The Ge 3d5/2 core level of Ge2TeSe (R-3m) was studied in HSE06 hybrid DFT, where its EB referred to the valence-band maximum (VBM) equals 29.69 eV. Sc4Co2NiIr (R-3m) was studied in r2SCAN meta-GGA, where its magnitude of the spin contribution to the scandium magnetic moment in the presence of SOC equals 0.22 μ_B, its magnitude of the spin contribution to the cobalt magnetic moment in the presence of SOC equals 1.35 μ_B, its magnitude of the spin contribution to the nickel magnetic moment in the presence of SOC equals 0.56 μ_B, its magnitude of the spin contribution to the iridium magnetic moment in the presence of SOC equals 0.17 μ_B and its net spin magnetisation including spin-orbit coupling equals 1.33 μB per formula unit. Within r²SCAN+rVV10, Ag3Se4V (Pmn21, No. 31) is found to have an E_above_hull of 59 meV per atom, a cohesive energy (E_coh) of 3.49 eV/atom and a calculated density of 5.80 g/cm3. Within r²SCAN+rVV10, SbTe4V (C2/m, No. 12) is found to have a saturation magnetisation μ_0M_s of 0.096 T and a degree of spin polarisation at the Fermi energy of -12 %. Within HSE06 hybrid DFT, F on N's site next to interstitial F in wurtzite GaN (P63mc) is found to have a net spin magnetic moment ms at defect charge +1 of 0 μ_B. Valence-band holes in GaPt2SbTi2 (I-42d, No. 122) was studied in HSE06 + spin-orbit coupling, where its S (900 K, doping 1e+18 cm⁻³) equals 718 μV K⁻¹, its S (900 K, doping 1e+19 cm⁻³) equals 570 μV K⁻¹, its S (900 K, doping 1e+20 cm⁻³) equals 373 μV K⁻¹ and its S (900 K, doping 1e+21 cm⁻³) equals 181 μV K⁻¹. Within HSE06 hybrid DFT, a (001)-oriented NiPTi surface (Pnma, No. 62) (10.3 Å slab) is found to have a calculated electronic band gap of 0.00 eV. Y6CoSb2 (P-62m) was studied in r²SCAN+rVV10, where its unscreened plasma frequency equals 1.89 eV, its RMS Fermi velocity equals 2.59 ×10⁵ m/s, its ρ0λ product equals 40.0 ×10⁻¹⁶ Ω m², its smallest principal plasma frequency equals 1.29 eV, its largest principal plasma frequency equals 2.72 eV and its ρλ product along the best axis equals 21.2 ×10⁻¹⁶ Ω m². Within WC, AlInN4Sc2 (R3m, No. 160) is found to have a calculated lowest direct bandgap of 1.530 eV. Within r²SCAN+rVV10, Br5HgLiRb2 (Cmc21, No. 36) is found to have a principal EFG component Vzz at the Li site of -0.055 ×10²¹ V/m², a magnitude of the Li quadrupole coupling constant of 0.053 MHz and a highest pure quadrupole resonance frequency of lithium of 0.030 MHz. Ag4Cd2S7SeSi2 (Pm, No. 6) was studied in HSE06 hybrid DFT, where its average distance between each S atom and its closest neighbour equals 2.138 angstrom and its average distance between each Se atom and its closest neighbour equals 2.266 angstrom. ZrIrCuZn (I-4m2) was studied in DFT (PBEsol), where its lowest zone-centre optic mode frequency (negative when imaginary) equals 126.0 cm-1.